monoclinic Ba2CoSi2O7 / r²SCAN+U / mean Bader charge (Ba): 1.65 e / mean Bader charge (Co): 1.37 e / mean Bader charge (Si): 3.30 e / mean Bader charge (O): -1.61 e
Ca3Ga4Al7 (space group C2/m) / DFT (r2SCAN) / states at the Fermi level: 0.24 per eV per atom
BaRu2O6 (space group P-31m), at 600 K / DFT (r2SCAN) / median free path (heat carriers): 6.4 nm / median speed (heat carriers): 2.5 km/s / median lifetime (heat carriers): 3.3 ps
Ru6ZnP4 (space group P-6m2) / DFT (r2SCAN) / resistivity times mean free path along worst axis: 29.0 ×10⁻¹⁶ Ω m²
TlAsF6 (space group R-3) / DFT (r2SCAN) / isochoric specific heat at 298 K: 0.405 J/(g K)
CaHf4S8 (space group R-3m), neutral Hf vacancy (VHf) (site 1 of 2), relative to the pure elements, supercell of 26 atoms / DFT (r2SCAN) / defect formation energy: 4.81 eV
Li3AuS2 (space group Ibam), CB electrons / HSE06 + SOC / Seebeck coefficient at 600 K (doping 1e+18 per cm³): -528 μV/K / Seebeck coefficient at 600 K (doping 1e+19 per cm³): -331 μV/K / Seebeck coefficient at 600 K (doping 1e+20 per cm³): -151 μV/K / Seebeck coefficient at 600 K (doping 1e+21 per cm³): -32 μV/K
Rh2(SeO3)3 (space group P63/m), temp. 300 K / DFT (r2SCAN) / cubic forces at classical thermal displacements percent of harmonic: 16 / four phonon percent of heat carrying phonons scattering: 8 / tunnelling percent of conductivity: 3